compound, symmetry, system, method, remark, result
lithiotantite (LiTa3O8), -, holes, r2SCAN+SOC, -, Seebeck coefficient at 300 K and a carrier concentration of 1e+18 cm⁻³ 663 μV K⁻¹; Seebeck coefficient at 300 K and a carrier concentration of 1e+19 cm⁻³ 465 μV K⁻¹; Seebeck coefficient at 300 K and a carrier concentration of 1e+20 cm⁻³ 269 μV K⁻¹
Ga3AlSb4, P-43m, -, HSE06, -, computed energy gap 1.1 eV
Y3Mg3CuAgAl, P-6, -, r2SCAN, -, DOS at E_F 0.72 per eV per atom
CsNa2Be6(BO3)5, C2, holes, r2SCAN+SOC, "The holes are so heavy that they may hop rather than move in bands, which the calculation assumes", Seebeck coefficient at 300 K and a carrier concentration of 1e+18 cm⁻³ 743 μV K⁻¹; Seebeck coefficient at 300 K and a carrier concentration of 1e+19 cm⁻³ 545 μV K⁻¹; Seebeck coefficient at 300 K and a carrier concentration of 1e+20 cm⁻³ 347 μV K⁻¹; Seebeck coefficient at 300 K and a carrier concentration of 1e+21 cm⁻³ 157 μV K⁻¹
LaAg2Al5, Immm, -, r2SCAN, -, elastic constant C11 142 GPa; elastic constant C12 59.5 GPa; elastic constant C13 53.0 GPa; elastic constant C22 156 GPa; elastic constant C23 57.1 GPa; elastic constant C33 145 GPa
2H-tungsten disulfide, P6_3/mmc, H–N complex (H_i–N_S), HSE06, -, "binding energy E_b ((N_S–H_i)^0 from N_S^- + H_i^+, energy cost of separating the pair) 3.01 eV"
magnesium metavanadate (MgV2O6), C2/c, electrons, HSE06+SOC, "The electrons are so heavy that they may hop rather than move in bands, which the calculation assumes", Seebeck coefficient at 600 K and a carrier concentration of 1e+18 cm⁻³ -825 μV K⁻¹; Seebeck coefficient at 600 K and a carrier concentration of 1e+19 cm⁻³ -627 μV K⁻¹; Seebeck coefficient at 600 K and a carrier concentration of 1e+20 cm⁻³ -428 μV K⁻¹; Seebeck coefficient at 600 K and a carrier concentration of 1e+21 cm⁻³ -230 μV K⁻¹
La4BiAs2Te, P2/m, -, r2SCAN+rVV10, -, shortest La–As distance 3.08 Å; shortest La–Bi distance 3.27 Å; shortest La–Te distance 3.27 Å
C12H16BrFN2Pd, P-1, -, r2SCAN+rVV10 shifted to the HSE06 gap, -, refractive index extrapolated to infinite wavelength 1.76; optical dielectric constant 3.10; 589 nm refractive index 1.80; static electronic birefringence 0.280; double refraction for 589 nm light 0.319; Abbe number 26
aluminum(100) on top of calcium sulfide (100), -, -, r2SCAN+rVV10, this method failed a lab check: work of separation, work of separation per unit area 0.580 J m⁻²
PbZn2F6, P-31m, -, r2SCAN, -, energy above the convex hull 10 meV per atom; cohesive energy of the solid 3.80 eV/atom; mass per unit volume 5.79 g/cm3; formation energy with SOC -2.530 eV/atom
MgZr(BO3)2, R-3, -, r2SCAN, -, m_e* (∥ ab) 2.2 m₀; electron effective mass along c 12 m₀